Q: What does r2SCAN+rVV10 give for Ta$_{3}$SBr$_{7}$ (space group Cm)?
A: The hole density-of-states effective mass is 13 m₀, the N$_{v}$ at 300 K is 1.1e+21 cm^-3 and the energy separation between the two highest valence bands is 0.01 eV.

Task: estimate the DFT-r2SCAN result for Ti$_{3}$Ta$_{3}$N (space group Fd$\bar{3}$m).
Answer: closest Ti–N contact distance 2.23 angstrom and nearest-neighbour spacing d(Ta–Ta) 2.65 angstrom

Task: estimate the DFT-r2SCAN result for ScMg2 (space group Cmcm).
Answer: width of the hyperbolic frequency range 0.00 eV and interband ε$_{2}$ averaged over 800–2500 nm 40

Q: What does DFT-r2SCAN give for Zr$_{4}$MoAu$_{3}$ (space group P4/mmm)?
A: The DOS(E$_{F}$) (with SOC) is 0.82 per eV per atom.